First-principles data

When CuTa2Te4 [Pm] is calculated with r2SCAN (remark: with most of the surface rearranged), the weighted surface energy of the Wulff shape is 0.32 J/m2, the dominant facet family's share of the equilibrium crystal shape (ECS) area is 43 %, the equilibrium morphology flatness is 1.31, the degree of elongation of the equilibrium particle shape is 1.09, the equilibrium crystal shape (ECS) sphericity Ψ is 0.84 and the E_form (5 nm NP) is -0.266 eV/atom.
When Mn2Fe2BAs2 [I4/m] is calculated with r2SCAN, the weighted surface energy of the Wulff shape is 0.90 J/m2, the dominant facet family's share of the equilibrium crystal shape (ECS) area is 68 %, the equilibrium morphology flatness is 1, the degree of elongation of the equilibrium particle shape is 1.53, the equilibrium crystal shape (ECS) sphericity Ψ is 0.85 and the E_form (5 nm NP) is -0.121 eV/atom.